When HgIn2Te4 (C2) is calculated with PBEsol, the unit cell volume (14 atoms) is 482.0 Å³.
When TiPtS2Te2 (P2/m) is calculated with r²SCAN+D3(BJ), the unit cell volume is 141.2 Å³ and the number of atoms in the cell is 6.
When VNi2 (I4/mmm) is calculated with PET-OMat-S (machine-learned potential), the unit cell volume is 69.46 Å³ and the number of formula units Z is 2.
When Cd3Zn2S5 (Cm) is calculated with Stillinger-Weber (force field), the unit cell volume is 454.0 Å³ and the number of atoms in the cell is 20.
When CrZnAl2 (I-4m2) is calculated with PBEsol, the unit cell volume (Z = 2) is 106.6 Å³.
We ran PET-OMat-S (machine-learned potential) on MgSc2Ge2 (P4/mbm) and found that its unit cell volume is 195.3 Å³ and its number of atoms in the cell is 10.
We ran MACE-MPA-0 (machine-learned potential) on 2H-ScCuO2 (P63/mmc) and found that its unit cell volume is 104.5 Å³ and its number of formula units Z is 2.
We ran MS2 on ScGa3Al2 (P-3m1) and found that its unit cell volume is 103.5 Å³, its number of atoms in the cell is 6 and its volume per atom is 17.25 Å³.
When Rb2O (R-3m) is calculated with PBE, the unit cell volume (hexagonal axes) is 312.4 Å³, the number of atoms in the cell is 9 and the volume per atom is 34.71 Å³.
We ran SevenNet-l3i5 (machine-learned potential) on BaNiGe3 (I4mm) and found that its unit cell volume is 208.6 Å³ and its number of formula units Z is 2.
When TaNb5In2 (I4/mmm) is calculated with optB88-vdW, the unit cell volume (16 atoms) is 305.2 Å³.
We ran r²SCAN+U on Cu2Ni2Mo3O12 (C2/c) and found that its unit cell volume is 1018 Å³, its number of formula units Z is 4 and its volume per atom is 13.39 Å³.
When PtS (P42/mmc) is calculated with r²SCAN-L, the unit cell volume is 76.16 Å³ and the number of formula units Z is 2.
When Nb4AlC3 MAX phase is calculated with optB86b-vdW, the unit cell volume is 206.7 Å³ and the number of formula units Z is 2.
When Cu2S3 (R-3m) is calculated with r²SCAN+D3(BJ), the unit cell volume (hexagonal axes, Z = 3) is 219.8 Å³.
When Li2CdO2 (Fdd2) is calculated with r2SCAN, the unit cell volume (Z = 8) is 429.6 Å³ and the volume per atom is 10.74 Å³.
We ran r²SCAN+rVV10 on Rb2AuBr7 (I4/mmm) and found that its unit cell volume (20 atoms) is 700.6 Å³.
When NiGe2 (I4/mcm) is calculated with MACE-MPA-0 (machine-learned potential), the unit cell volume is 179.9 Å³ and the number of atoms in the cell is 12.
We ran r2SCAN on Pt8Ge (I4/mmm) and found that its unit cell volume (Z = 2) is 273.7 Å³ and its volume per atom is 15.20 Å³.
We ran PBE on MgGeSi2P4 (I-4) and found that its unit cell volume (Z = 2) is 341.1 Å³.
When Sr5(PO4)3(OH) (P63) is calculated with r2SCAN, the unit cell volume is 603.7 Å³ and the number of atoms in the cell is 44.
When K2Li2PbO4 (C2/m) is calculated with MACE-MPA-0 (machine-learned potential), the unit cell volume is 256.8 Å³ and the number of formula units Z is 2.
We ran r2SCAN on MgZnHg4S2Se4 (Cm) and found that its unit cell volume is 636.0 Å³ and its number of formula units Z is 2.
When BaTe3 (P-421m) is calculated with r²SCAN+rVV10, the unit cell volume is 280.2 Å³, the number of atoms in the cell is 8 and the volume per atom is 35.03 Å³.
When xenotime YbPO4 is calculated with HSE06, the unit cell volume is 280.1 Å³, the number of formula units Z is 4 and the volume per atom is 11.67 Å³.
When TiFe6Ge6 (P6/mmm) is calculated with r2SCAN, the unit cell volume is 176.5 Å³, the number of formula units Z is 1 and the volume per atom is 13.58 Å³.
When GeSiCSn (P3m1) is calculated with PBE, the unit cell volume is 76.05 Å³ and the number of formula units Z is 1.
We ran rev-vdW-DF2 on BaPdBiO6 (P312) and found that its unit cell volume is 147.0 Å³, its number of formula units Z is 1 and its volume per atom is 16.33 Å³.
We ran PBEsol on Mg2TiAu2Ga2 (R-3m) and found that its unit cell volume (hexagonal axes, Z = 3) is 371.0 Å³.
When AgPd3Au2Sn8 (Pm) is calculated with PET-MAD-S 1.6 (machine-learned potential), the unit cell volume (Z = 1) is 314.5 Å³ and the volume per atom is 22.46 Å³.
We ran r2SCAN on Ba8O7(O2) (P4/mbm) and found that its unit cell volume is 703.1 Å³ and its number of formula units Z is 2.
When BaSrBiTaO6 (Cm) is calculated with LC-ωPBE+SOC, the unit cell volume is 306.1 Å³, the number of formula units Z is 2 and the volume per atom is 15.30 Å³.